Computed values

According to r²SCAN, NbTaCN (space group P-3m1) has a unit-cell volume (Z = 2) of 90.44 Å³.
According to TPSSh, Cd2PbS2Te (space group P3m1) has a cell volume V (6 atoms) of 194.7 Å³.
At the GGA-PBEsol level, Ga3RhLa (space group Fmm2) shows a unit cell volume (Z = 4) of 385.7 Å³.
According to SevenNet-l3i5 (machine-learned potential), RbNaPb2F6 (space group P4/mmm) (remark: doubtful: it relaxed to a cell whose proportions differ from the given one's by over 8%) has a unit cell volume (10 atoms) of 223.1 Å³.
According to r²SCAN, Ta3YO9 (space group Pnma) has a unit cell volume (Z = 4) of 605.3 Å³ and a volume per atom of 11.64 Å³.
According to vdW-DF-C09, Ag3Cd (space group Pm-3m) has a volume of the unit cell of 69.70 Å³, a number of formula units Z of 1 and a volume per atom of 17.43 Å³.
According to CHGNet 0.3.0 (machine-learned potential), erbium disilicide (space group P6/mmm) has a conventional cell volume (Z = 1) of 56.31 Å³.
According to AM05, LiNbO3-type ZnPbO3 (space group R3c) has a volume of the conventional unit cell (hexagonal axes) of 368.6 Å³ and a number of atoms in the cell of 30.
According to r2SCAN-L, In3Ru2Ti3 (space group P-62m) has a volume of the conventional unit cell (8 atoms) of 142.2 Å³ and a volume per atom of 17.78 Å³.
At the r2SCAN+rVV10 level, SnHgCu2Te2S2 (space group C2) shows a unit cell volume (Z = 2) of 402.1 Å³.
According to GGA-PBE, HfZrO4 (space group P-4m2) has a volume of the conventional unit cell (6 atoms) of 68.31 Å³.
At the r2SCAN+rVV10 level, Na3KTeO5 (space group C2/m) shows a conventional cell volume (Z = 4) of 587.6 Å³.
According to HISS, Cu2AuBa (space group R-3m) has a cell volume (hexagonal axes) of 286.1 Å³ and a number of atoms in the cell of 12.
At the GGA-PBEsol level, AlCu2Ru (space group F-43m) shows a conventional cell volume of 198.5 Å³, a number of formula units Z of 4 and a volume per atom of 12.41 Å³.
At the r²SCAN level, Y2Bi2O7 (space group P21) shows a volume of the conventional unit cell (Z = 4) of 640.2 Å³.
According to r²SCAN, Fe2Zn2OTe3 (space group C222) (remark: doubtful: it relaxed to a cell whose proportions differ from the given one's by over 8%) has a conventional cell volume (16 atoms) of 366.3 Å³.